Calculated properties

Ga8Cu (I4/mmm) / DFT-r2SCAN / D(EF): 0.30 per eV per atom
KFeCrS3 (P21/m) / DFT-r2SCAN / D(EF): 0.14 per eV per atom
SnPt4Ca2Si3 (P-4m2) / DFT-r2SCAN / D(EF): 0.37 per eV per atom
IrFeCuS4 (Imma) / DFT-r2SCAN / D(EF): 0.19 per eV per atom
ZnMn2N (Cmcm) / DFT-r2SCAN / D(EF): 0.22 per eV per atom
Al2Au3Mg3 (P6_3/mcm) / DFT-r2SCAN / D(EF): 0.30 per eV per atom
Al2InY8 (Immm) / DFT-r2SCAN / D(EF): 0.73 per eV per atom
Zr2PdSb (P21/m) / DFT-r2SCAN / D(EF): 0.65 per eV per atom
Zn2Ca2Ge (C2/m) / DFT-r2SCAN / D(EF): 0.38 per eV per atom
C14 LuMg2 (P63/mmc) / DFT-r2SCAN / D(EF): 0.76 per eV per atom
YBiPuO2 (I4mm) / DFT-r2SCAN / D(EF): 0.53 per eV per atom
Rh2Sb (Pnma) / DFT-r2SCAN / D(EF): 0.62 per eV per atom
Ni4Y3 (Cmcm) / DFT-r2SCAN / D(EF): 0.70 per eV per atom
Zn3Ir2Sr3 (Cmcm) / DFT-r2SCAN / D(EF): 0.31 per eV per atom
In2Co2Y5 (P-1) / DFT-r2SCAN / D(EF): 0.51 per eV per atom
Ir2NiFe3 (Cmmm) / DFT-r2SCAN / D(EF): 0.50 per eV per atom
In3Sc4Y2C3 (C2/c) / DFT-r2SCAN / D(EF): 0.50 per eV per atom
Al4CuPdSr2 (Amm2) / DFT-r2SCAN / D(EF): 0.44 per eV per atom
La6Bi3AsTe2 (C2/m) / r2SCAN+rVV10 / D(EF): 0.38 per eV per atom
PdRh2RuLa8 (P2/m) / DFT-r2SCAN / D(EF): 0.91 per eV per atom
Mn2LaC2 (I4/mmm) / DFT-r2SCAN / D(EF): 0.47 per eV per atom
AgHf3 (Pm-3n) / DFT-r2SCAN / D(EF): 0.96 per eV per atom
YSrBa2Se4 (P2/m) / r2SCAN+rVV10 / D(EF): 0.26 per eV per atom
Al2IrTi3C (Fd-3m) / DFT-r2SCAN / D(EF): 0.57 per eV per atom